DFT results

At the DFT-r2SCAN level, the 155Gd Mössbauer spectrum of Ba4GdSbO8 (Cmmm) shows an isomer shift δ at the Gd site referred to a source embedded in SmPd3 of 0.44 mm/s, a Gd quadrupole coupling constant of -5.33 mm/s, a V_zz(Gd) of -12.1 ×10²¹ V/m² and an electric field gradient asymmetry η at the gadolinium nucleus of 0.33.